1. Ca<sub>3</sub>Mg<sub>4</sub>In<sub>4</sub> [Immm]: r²SCAN energy below which phonons contribute half of the electrical resistivity at 77 K 7.1 meV
2. Tl3La2PuS6 [C2/m]: r²SCAN+rVV10 n-type DOS effective mass 14 m₀, effective density of states in the conduction band at 300 K 1.3e+21 per cm³, ΔE to next CB (same spin) 0.06 eV, DOS effective mass m*<sub>DOS</sub> (holes) 20 m₀, valence-band effective DOS at 300 K 2.3e+21 per cm³, ΔE to next VB (same spin) 0.13 eV
3. TaVIn [Imma]: GGA-PBEsol lowest optical phonon frequency at Γ (imaginary shown as negative) 35.50 cm^-1
4. C<sub>14</sub>H<sub>14</sub>CuN<sub>4</sub>O<sub>6</sub> [P-1]: r²SCAN+rVV10 stiffness matrix element C<sub>11</sub> 23.8 GPa, stiffness matrix element C<sub>12</sub> 8.6 GPa, stiffness matrix element C<sub>13</sub> 8.5 GPa, stiffness matrix element C<sub>22</sub> 81.2 GPa, stiffness matrix element C<sub>23</sub> 13.2 GPa, stiffness matrix element C<sub>33</sub> 23.5 GPa
5. Nb<sub>3</sub>Ir<sub>2</sub>Pd [P4/mmm]: r²SCAN bulk modulus B<sub>0</sub> 244 GPa
6. La<sub>6</sub>UO<sub>12</sub> [R-3]: r²SCAN Fröhlich α (electrons) 14.8, average LO phonon energy 63 meV
7. LiPu<sub>2</sub>Cl<sub>8</sub> [C2/m]: r²SCAN+rVV10 Fermi-level DOS including spin-orbit effects 0.60 per eV per atom
8. ordered In<sub>0.25</sub>Ga<sub>0.75</sub>P<sub>0.75</sub>As<sub>0.25</sub> [Amm2], under uniaxial strain of +1% in the [001] direction, other dimensions fixed: HSE06 lowest optical phonon frequency at Γ (imaginary shown as negative) 63.40 cm^-1
9. BiPtAlO6 [P-31c], at 300 K: r²SCAN wavenumber below which vibrational modes carry 50% of the heat current 70 cm^-1, wavenumber below which vibrational modes carry 90% of the heat current 132 cm^-1
10. antifluorite disodium selenide, structure relaxed with r2SCAN+rVV10: r²SCAN+rVV10 with independent particles and HSE06's gap, where absorption reaches 1 per μm calculated optical gap 3.06 eV
11. Cs<sub>2</sub>KGa<sub>3</sub>F<sub>12</sub> [R-3m]: r²SCAN basal-plane hole effective mass 26 m₀, c-axis hole mass m<sub>h</sub>,c 30 m₀
12. HfTa<sub>3</sub>C<sub>4</sub> [Pm-3m]: r²SCAN stiffness matrix element C<sub>11</sub> 695 GPa, stiffness matrix element C<sub>12</sub> 127 GPa, stiffness matrix element C<sub>44</sub> 196 GPa
13. HgAs<sub>2</sub>(110) surface [P4<sub>3</sub>2<sub>1</sub>2]: r²SCAN (remark: may be polar) specific surface energy 0.5 J m-2
14. In<sub>2</sub>Al<sub>5</sub>P<sub>7</sub> [R3m]: r²SCAN calculated bandgap 1.4 eV
15. Ca<sub>2</sub>Ag<sub>3</sub>TaO<sub>6</sub> [C2/m]: r²SCAN E above hull 0.0 meV/atom, E<sub>coh</sub> per atom 5.30 eV/atom, ρ<sub>calc</sub> 6.16 g cm⁻³, heat of formation with spin-orbit effects included -2.147 eV/atom
16. sodium cadmium orthophosphate [Pnma], calculated at 300 K: r²SCAN phononic part of the thermal conductivity 2.7 W/(m K), κ<sub>lat</sub> without phonon-isotope scattering 2.7 W/(m K), κ<sub>ph</sub> with boundary scattering for 100 nm grains 2.1 W/(m K), thermal diffusivity of the lattice 1.1 mm²/s, constant-volume heat capacity 2.32 MJ/(m³ K), anharmonic phonon line width in % of frequency (heat-capacity-weighted average) 3.5
17. Fr<sub>3</sub>LiF<sub>4</sub> [C2/m]: r²SCAN E above hull 15 meV/atom, ρ<sub>calc</sub> 6.54 g cm⁻³, heat of formation with spin-orbit effects included -2.853 eV/atom
18. Sc<sub>3</sub>Au<sub>2</sub>Al<sub>7</sub> [R-3m]: r²SCAN stiffness matrix element C<sub>11</sub> 188 GPa, stiffness matrix element C<sub>12</sub> 49.5 GPa, stiffness matrix element C<sub>13</sub> 65.9 GPa, stiffness matrix element C<sub>33</sub> 214 GPa, stiffness matrix element C<sub>44</sub> 60.6 GPa, stiffness matrix element C<sub>14</sub> -3.2 GPa
19. ordered Hf<sub>0.5</sub>Zr<sub>0.5</sub>NiCuIn [P-4m2]: r²SCAN interband ε<sub>2</sub> at 3 eV 14, interband ε<sub>2</sub> at 5 eV 12
20. Sr3ScPt4 [P4/mmm]: GGA-PBEsol stiffness matrix element C44 30.74 GPa, Poisson's ratio (Voigt–Reuss–Hill average) 0.319, polycrystalline P-wave velocity 3.369 km s⁻¹, transverse wave speed c<sub>T</sub> in a polycrystalline solid 1.737 km s⁻¹, Debye temperature from elastic constants 207.1 K
21. tantalum(V) oxide [Cmmm], gold replacing tantalum, 1 out of 8: BLYP (remark: doubtful: it includes the strain energy of another functional's geometry) substitutional energy 13.0 eV
22. CsAlTe<sub>3</sub> [P2<sub>1</sub>/c]: r²SCAN+rVV10 E above hull 8 meV/atom, E<sub>coh</sub> per atom 3.20 eV/atom, ρ<sub>calc</sub> 4.59 g cm⁻³, heat of formation with spin-orbit effects included -0.785 eV/atom
23. PdAuZn2 [P4/mmm], (001) surface, ending in half a plane of Au over Zn: r²SCAN directionally averaged tensile surface stress 2.6 N/m
24. ordered In<sub>0.75</sub>Ga<sub>0.25</sub>Se [Cmcm], in the In<sub>3</sub>GaTe<sub>4</sub> lattice: HSE06 calculated minimum direct band gap 1.497 eV